DFT results

When tetragonal TiSb2 (titanium diantimonide) [No. 140] is calculated with MACE-MPA-0 (machine-learned potential), the volume of the unit cell (Z = 4) is 258.1 Å³.
When tetragonal PbZnSbF [No. 129] is calculated with PBEsol, the cell volume V (8 atoms) is 169.3 Å³.
When tetragonal Zr2SiGeO8 [No. 119] is calculated with SCAN, the unit cell volume is 273.7 Å³, the number of formula units Z is 2 and the volume per atom is 11.40 Å³.
When AuBi [Cmcm] is calculated with LDA, the unit cell volume is 198.2 Å³, the number of atoms in the cell is 8 and the volume per atom is 24.78 Å³.
When trigonal Ge3Ga3Sb3Se2S [No. 157] is calculated with SevenNet-0+D3(BJ) (machine-learned potential), the unit cell volume is 304.8 Å³ and the number of atoms in the cell is 12.
We ran PBEsol on ScAg3As2O8 [C2/m] and found that its unit cell volume (28 atoms) is 368.1 Å³ and its volume per atom is 13.15 Å³.
When CaZrNI3 [P21/c] is calculated with r2SCAN+rVV10, the volume of the unit cell (24 atoms) is 764.6 Å³.
When VSi2O6 [C2/c] is calculated with CHGNet 0.3.0 (machine-learned potential), the cell volume is 422.6 Å³ and the number of atoms in the cell is 36.
When body-centered cubic nickel is calculated with revPBE, the conventional cell volume is 22.41 Å³ and the number of atoms in the cell is 2.
When Li2ZrSnSe4 [P2/m] is calculated with r2SCAN, the volume of the conventional unit cell is 179.6 Å³, the number of atoms in the cell is 8 and the volume per atom is 22.45 Å³.
When monoclinic SrBe2B [No. 12] is calculated with r2SCAN+rVV10, the cell volume V is 254.6 Å³ and the number of atoms in the cell is 16.
When AuNi2Sn [P-6m2] is calculated with PBEsol, the cell volume is 64.52 Å³ and the number of atoms in the cell is 4.
When Ta4Zr [P-1] is calculated with MACE-MPA-0 (machine-learned potential), the unit cell volume (Z = 1) is 95.81 Å³ and the volume per atom is 19.16 Å³.
When trigonal Ag6BrCl5 [No. 156] is calculated with r2SCAN+rVV10, the unit cell volume is 297.6 Å³ and the number of atoms in the cell is 12.
When K3B6O10Br [R3m] is calculated with PBE0, the conventional cell volume (hexagonal axes) is 793.8 Å³, the number of atoms in the cell is 60 and the volume per atom is 13.23 Å³.
We ran r2SCAN on orthorhombic LiCrF3 [No. 65] and found that its volume of the unit cell (10 atoms) is 94.40 Å³ and its volume per atom is 9.440 Å³.
When Al4As3Sb [I212121] is calculated with WC, the cell volume is 779.0 Å³ and the number of formula units Z is 4.
When orthorhombic SrZn2Al4 [No. 65] is calculated with r2SCAN+rVV10, the unit cell volume is 265.6 Å³ and the number of formula units Z is 2.
We ran r2SCAN on cubic tricesium hexafluoroaluminate and found that its volume of the unit cell (Z = 4) is 795.6 Å³.
When Ba2ZnSi2O7 [C2/c] is calculated with r2SCAN+rVV10, the volume of the conventional unit cell (Z = 4) is 705.6 Å³.
When tetragonal Y3Zn2Si [No. 123] is calculated with r2SCAN+SOC, the cell volume V (Z = 1) is 133.7 Å³.
When tetragonal NaLaTiO4 [No. 129] is calculated with r2SCAN, the volume of the unit cell is 184.9 Å³ and the number of formula units Z is 2.
We ran HSE06 on orthorhombic Sr2NiH5 [No. 31] and found that its volume of the conventional unit cell is 206.6 Å³ and its number of formula units Z is 2.
When tetragonal Cu2HgO4 [No. 141] is calculated with PET-OMat-S (machine-learned potential), the volume of the unit cell is 372.9 Å³ and the number of atoms in the cell is 28.